At the DFT (r2SCAN) level, post-perovskite CaPtO3 (temperature: 300) shows a lattice thermal conductivity along c at 300 K by the Boltzmann equation in r2SCAN of 21.52 W/(m K).
At the DFT (r2SCAN) level, Pt6SbS11 (space group P2/m) (temperature: 300) shows a lattice thermal conductivity along c at 300 K by the Boltzmann equation in r2SCAN of 3.72 W/(m K).
According to DFT (r2SCAN), SrWMoO7 (space group P21/c) (temperature: 300) has a lattice thermal conductivity along c at 300 K by the Boltzmann equation in r2SCAN of 0.81 W/(m K).
According to DFT (r2SCAN), ordered AgIn0.5Al0.5Te2 (space group I-4) (temperature: 300) has a lattice thermal conductivity along c at 300 K by the Boltzmann equation in r2SCAN of 1.55 W/(m K).
At the DFT (r2SCAN) level, BaBi2Si3O9(TeO3) (space group P213) (temperature: 300) shows a lattice thermal conductivity along c at 300 K by the Boltzmann equation in r2SCAN of 1.64 W/(m K).
At the r2SCAN+rVV10 level, PbInSeI (space group R3m) (temperature: 300) shows a lattice thermal conductivity along c at 300 K by the Boltzmann equation in r2SCAN of 0.57 W/(m K).
At the DFT (r2SCAN) level, ordered Ga0.2Al0.8N (space group R3m) (temperature: 300, grain: 20) shows a lattice thermal conductivity along c at 300 K by the Boltzmann equation in r2SCAN of 64.76 W/(m K).